Simulation summary

Crystal; Symmetry; System; Functional; Result
Pt7Zn12; Pbam; -; r²SCAN; bulk elastic modulus 161 GPa
NaCa2ScCl8; P2/m; -; r2SCAN+rVV10; "energy above the convex hull 23 meV per atom; E_coh 4.27 eV/atom; volumetric mass density 2.31 g/cm3"
ZnNiF4; Cmmm; -; r2SCAN+U and HSE06; highest polar LO phonon frequency 535 cm^-1
HfPdCu; I4mm; (110) surface; r²SCAN; workfunction 4.40 eV
ZrCo5; F-43m; -; EAM (force field); bulk elastic modulus 181 GPa
KYTe2; R-3m; -; r2SCAN+rVV10 and r2SCAN; "Froehlich coupling parameter of the electron polaron 1.48; stabilisation energy of the electron polaron 34 meV; electron polaron mass 0.67 mₑ; Fröhlich polaron coupling constant for holes 1.40; hole polaron stabilization energy 32 meV; polaron effective mass mp* (holes) 0.64 mₑ"
Ra(OH)2·H2O; P21/m; -; r²SCAN; "energy above the convex hull 0.0 meV per atom; E_coh 3.99 eV/atom; volumetric mass density 5.06 g/cm3; formation energy with SOC -1.575 eV/atom"
Zr4Fe2Ga5; P2/m; -; r²SCAN; "per-atom electron population of the occupied Ga(4p) states 2.2; Ga 4p-band center vs. EF (occupied states) -2.82 eV"